Computed values

Compound; Symmetry; Method; Remark; Formation energy from the elements [eV/atom]
calcite-type GaBO3; R-3c; PBE+D3; -; -2.16
Sr₂BaIn; P4mm, no. 99; AM05; doubtful: it relaxed to a cell whose proportions differ from the given one's by over 8%; -0.26
KCaSbS₄; P2₁/m, no. 11; r2SCAN+rVV10; -; -1.15
Nb₂CrFe₃; P6₃/mmc, no. 194; r²SCAN; -; 0.02
HgMg₃O₄; P4̄m2, no. 115; r²SCAN; -; -2.17
TiCu7; Fm-3m; PBEsol; -; 0.08
LaPdSi; I41md; PET-OMat-S (machine-learned potential); -; -0.93
Ru3Co7Cu4; P3m1; PBEsol; -; 0.14